First-principles data

| Compound | Space group | Method | Imaginary part of the dielectric constant due to interband transitions at 0.5 eV | Imaginary part of the dielectric constant due to interband transitions at 0.75 eV | Imaginary part of the dielectric constant due to interband transitions at 1 eV | Imaginary part of the dielectric constant due to interband transitions at 1.25 eV | Imaginary part of the dielectric constant due to interband transitions at 1.5 eV | Imaginary part of the dielectric constant due to interband transitions at 2 eV |
|---|---|---|---|---|---|---|---|---|
| spinel CuRh₂S₄ | - | r2SCAN | 22 | 12 | 2.8 | 3.0 | 8.0 | 12 |
| hexagonal CaGdNi₂P₂ (calcium gadolinium nickel phosphide) | #194 | r2SCAN | 27 | 30 | 19 | 13 | 9.9 | 12 |